Simulation summary

LDA gives SiIn [Fm-3m] a cell volume V of 167.1 Å³, a number of atoms in the cell of 8 and a volume per atom of 20.89 Å³.
PBE predicts that Cd4TeSe3 [P-43m] has a unit cell volume of 251.2 Å³ and a number of formula units Z of 1.
PET-OMAD-S (machine-learned potential) gives Ga4 N1 Sb3 [P3m1, trigonal] a volume of the conventional unit cell (Z = 1) of 191.9 Å³ and a volume per atom of 23.98 Å³.
LAK gives HfAlGe [Cmcm] a volume of the conventional unit cell (12 atoms) of 217.4 Å³.
Stillinger-Weber (force field) gives Cd1 S2 Zn1 [Cm, monoclinic] a conventional cell volume of 354.7 Å³ and a number of atoms in the cell of 16.
rev-vdW-DF2 gives In1 Se1 Te1 Y1 [R3m, rhombohedral] a volume of the conventional unit cell (hexagonal axes, 12 atoms) of 369.2 Å³.
r2SCAN+rVV10 gives C₇H₁₀F₆O₄ [C2/c, monoclinic] a unit cell volume of 982.8 Å³ and a number of atoms in the cell of 108.
r²SCAN gives Ag3 Sc3 Se8 Sn1 [R3̄m, rhombohedral] a unit-cell volume (hexagonal axes) of 1053 Å³ and a number of formula units Z of 3.